Compound; Space group; Method; Remark; Result
Ti6ZnTe; Pm-3; r²SCAN; -; net moment 2.35 μB/formula unit
β-uranium disilicide; -; r²SCAN; other calculations of this phase find no net moment; total magnetic moment 2.21 μB/formula unit
Ge2WO5; P-1; r²SCAN; -; magnetic moment 0.00 μB/formula unit
MgLa2Si2; P4/mbm; r2SCAN+rVV10; -; total magnetic moment 0.00 μB/formula unit
AcAgBi2; P4/nmm; r2SCAN+rVV10; -; net moment per formula unit 0.00 μB
BaRa2Na3P3; P6_3/mcm; r2SCAN+rVV10; -; total magnetic moment 0.00 μB per formula unit
Pt2Rh3Co2; C2/m; vdW-DF2; another spin order may be lower; total magnetic moment per formula unit 5.27 μB
Ti2AlO5; Cmcm; r²SCAN; -; net moment per formula unit 1.00 μB